Formula; Space group; Case; Functional; Remark; Result
SrBi2O6; P63/mcm; holes; r²SCAN + SOC; -; "maximum power factor divided by relaxation time at 300 K 13 ×10¹⁰ W/(m K² s); maximum power factor divided by relaxation time at 900 K 34 ×10¹⁰ W/(m K² s)"
IrPtZnAl; P4mm; -; r2SCAN; -; "electron occupation of the 5d subshell per iridium atom 8.3; Ir 5d-band center vs. E_F (occupied states) -3.38 eV; electron occupation of the 5d subshell per platinum atom 9.2; Pt 5d-band center vs. E_F (occupied states) -4.15 eV; electron occupation of the 3d subshell per zinc atom 10; Zn 3d-band center vs. E_F (occupied states) -7.68 eV"
CaRh2Si2; I4/mmm; -; r²SCAN + SOC; The undoped crystal's own electrons and holes change the coefficient by 10 μV/K or more up to 10²¹ per cm³ at 300 K, up to 10²¹ at 600 K and up to 10²¹ at 900 K, and the second set's often at heavier doping and lower temperature too. Those values hang on the overlap, and on giving electrons and holes the same relaxation time. HSE06 gives these bands no gap; "intrinsic Seebeck coefficient along the a axis at 300 K -2 μV K⁻¹; intrinsic Seebeck coefficient along the a axis at 600 K -3 μV K⁻¹; intrinsic Seebeck coefficient along the a axis at 900 K -3 μV K⁻¹; intrinsic c-axis thermopower at 300 K 2 μV K⁻¹; intrinsic c-axis thermopower at 600 K 3 μV K⁻¹; intrinsic c-axis thermopower at 900 K 4 μV K⁻¹"
Ba2SnTe2S2; P21/m; n-type conduction; HSE06 + SOC; -; "900 K Seebeck coefficient when doped to 1e+18 carriers per cubic centimeter -577 μV K⁻¹; 900 K Seebeck coefficient when doped to 1e+19 carriers per cubic centimeter -381 μV K⁻¹; 900 K Seebeck coefficient when doped to 1e+20 carriers per cubic centimeter -200 μV K⁻¹; 900 K Seebeck coefficient when doped to 1e+21 carriers per cubic centimeter -83 μV K⁻¹"
ZnxCd1−xSe (x = 0.375)/Hg0.125Zn0.5625Cd0.3125Se0.875Te0.125 heterostructure (substrate: InP(001)); -; -; HSE06 + SOC; -; "band offset CBM(Hg0.125Zn0.5625Cd0.3125Se0.875Te0.125) − CBM(Zn0.375Cd0.625Se) -0.0132 eV; band offset VBM(Zn0.375Cd0.625Se) − VBM(Hg0.125Zn0.5625Cd0.3125Se0.875Te0.125) -0.250 eV; theoretical E_g(Zn0.375Cd0.625Se) 1.62 eV; theoretical E_g(Hg0.125Zn0.5625Cd0.3125Se0.875Te0.125) 1.36 eV"
Nd3FeO6; Cmc21; at 300 K; r²SCAN+U; -; "frequency at 50% cumulative lattice thermal conductivity 49 cm^-1; frequency at 90% cumulative lattice thermal conductivity 137 cm^-1"
FrNS3; R3m; -; r2SCAN; -; "a 7.374 Å; lattice parameter c 9.705 Å; mass density 3.631 g/cm^3; mean nearest-neighbour distance 2.046 Å"
BaCu2Si; Cmcm; -; r2SCAN; -; average interband ε₂ between 800 and 2500 nm 22
Ba2CeMoO6; I4/m; -; r²SCAN+U; -; electron effective mass m* 6.30 m₀
C8H8Br2CdN2S2; P-1; -; r²SCAN+rVV10; -; "elastic modulus c45 -0.4 GPa; elastic modulus c46 -3.7 GPa; elastic modulus c56 0.2 GPa"
Zr4N3; I4/mmm; -; r2SCAN; -; V/N 13.8 Å³ per atom
Cu3InTe4; I-42m; neutral vacancy on the In sublattice (VIn); r2SCAN; -; net moment change per monovacancy (ΔM_vac) 0.00 μ_B
orpiment (arsenic trisulfide); P21/c; p-type conduction; HSE06 + SOC; -; "600 K Seebeck coefficient when doped to 1e+18 carriers per cubic centimeter 664 μV K⁻¹; 600 K Seebeck coefficient when doped to 1e+19 carriers per cubic centimeter 466 μV K⁻¹; 600 K Seebeck coefficient when doped to 1e+20 carriers per cubic centimeter 272 μV K⁻¹; 600 K Seebeck coefficient when doped to 1e+21 carriers per cubic centimeter 106 μV K⁻¹"
Cs2NpS2Cl2; I4/mmm; -; r²SCAN+rVV10; -; valence-band separation E_v1 − E_v2 within the VBM spin channel 0.19 eV
Li4Ba3Sn8; C2/m; n-type conduction; r²SCAN + SOC; The undoped crystal's own electrons and holes change the coefficient by 10 μV/K or more up to 10²⁰ per cm³ at 300 K, up to 10²¹ at 600 K and up to 10²¹ at 900 K, and the second set's often at heavier doping and lower temperature too. Those values hang on the overlap, and on giving electrons and holes the same relaxation time. r2SCAN can close a real gap. HSE06 gives these bands no gap; "900 K Seebeck coefficient when doped to 1e+18 carriers per cubic centimeter -41 μV K⁻¹; 900 K Seebeck coefficient when doped to 1e+19 carriers per cubic centimeter -41 μV K⁻¹; 900 K Seebeck coefficient when doped to 1e+20 carriers per cubic centimeter -44 μV K⁻¹; 900 K Seebeck coefficient when doped to 1e+21 carriers per cubic centimeter -39 μV K⁻¹"
Ba5GaBr5; C2/m; -; r²SCAN+rVV10; -; "electron occupation of the 4p subshell per bromine atom 5.8; Br 4p-band center vs. E_F (occupied states) -5.63 eV"
ordered Hf0.5Zr0.25Ti0.25N; Pmm2; -; SevenNet-0 (machine-learned potential); -; V/N 11.4 Å³ per atom
KZn4Bi3; R-3m; -; r2SCAN; -; "mass density 6.763 g/cm^3; mean nearest-neighbour distance 2.849 Å; a 4.560 Å; lattice parameter c 37.94 Å; mean interatomic distance between zinc and its 4 nearest neighbouring atoms 2.835 Å"
V4WRu; Cmmm; (100) surface plane, 4.2 Å film; r2SCAN; -; density of electronic states g(E) within roughly 0.2 eV on either side of the Fermi level 1.342 states/eV per atom
CsLi6BiO6; R-3m; -; HSE06; -; theoretical E_gap 3.23 eV
BaGa4; I4/mmm; (110) surface plane; r²SCAN+rVV10; -; electron work function 3.44 eV
glassy In0.1429Ga0.1429Zn0.1429O0.5714; -; Au in an interstitial position (Au_{i}); HSE06; "this method failed its lab check; a learned potential made the glass; often metastable"; "std. dev. of the +1/0 charge transition level (above VBM, over sites) 0.36 eV; std. dev. of the 0/-1 charge transition level (above VBM, over sites) 0.16 eV; std. dev. of the +1/-1 charge transition level (above VBM, over sites) 0.25 eV"
RbCl2; I4/mmm; -; r2SCAN; -; "min. optical phonon freq. at Γ (imag. as negative) 26.99 cm^-1; mean electronic dielectric constant ε_∞ 2.905; isotropically averaged refractive index n(λ → ∞) 1.704; birefringence (n_e − n_o) 0.663"
Sc4Pt2AgGa; R-3m; -; r2SCAN; -; "unscreened Drude ħω_p 4.32 eV; lowest principal unscreened plasma frequency 4.11 eV; energy of the lowest plasmon mode 12.90 eV; plasmonic quality factor −ε_1/ε_2 at 633 nm 0.24; solar absorptance α_s (opaque) 44 %; luminous transmittance of a 10 nm thick film 52 %"
Ba2CaWN4; Pbca; -; r2SCAN; -; "energy above hull (E_hull) 0.0 meV atom⁻¹; cohesive energy per atom 5.37 eV/atom; mass density 5.93 g/cm^3; ΔE_f with SOC -1.206 eV/atom"
La2RuRhGe2; P-4m2; -; HSE06; -; density of electronic states g(E) within roughly 0.2 eV on either side of the Fermi level 0.350 states/eV per atom
TlGeI3; Pnma; -; r²SCAN+rVV10 shifted to the HSE06 gap; -; "static refractive index n(0) 2.71; ε_∞ 7.37; 589 nm refractive index 3.02; Δn (long-wavelength limit) 0.060; Δn(589 nm) 0.084; photon energy hν at the 1 per micron onset of direct absorption 2.66 eV"
Y8PtTe4Se3; R-3m; -; r²SCAN+rVV10; -; "interband ε_2 at 3 eV 4.4; interband ε_2 at 5 eV 9.0"
ErFeC2; Amm2; -; r2SCAN; -; "elastic modulus c11 199 GPa; elastic modulus c12 65.6 GPa; elastic modulus c13 102 GPa; elastic modulus c22 414 GPa; elastic modulus c23 142 GPa; elastic modulus c33 324 GPa"
Ca4SiN4; P21/c; n-type conduction; r²SCAN + SOC; -; "600 K Seebeck coefficient when doped to 1e+18 carriers per cubic centimeter -511 μV K⁻¹; 600 K Seebeck coefficient when doped to 1e+19 carriers per cubic centimeter -316 μV K⁻¹; 600 K Seebeck coefficient when doped to 1e+20 carriers per cubic centimeter -141 μV K⁻¹"
mercurous bromide (HgBr); I4/mmm; -; r²SCAN+rVV10; -; theoretical E_gap 2.16 eV
ordered Cs0.5K1.5NaSb; P3m1; -; r²SCAN+rVV10; -; "electron occupation of the 5p subshell per cesium atom 6.0; centroid of the occupied Cs 5p PDOS (E_VBM = 0) -9.44 eV; electron occupation of the 3p subshell per potassium atom 6.0; centroid of the occupied K 3p PDOS (E_VBM = 0) -14.82 eV; electron occupation of the 5s subshell per antimony atom 1.8; centroid of the occupied Sb 5s PDOS (E_VBM = 0) -7.37 eV"